Calculated properties

We ran r2SCAN meta-GGA on LaGaAl₃ in I4mm and found that its formation energy is -0.47 eV/atom.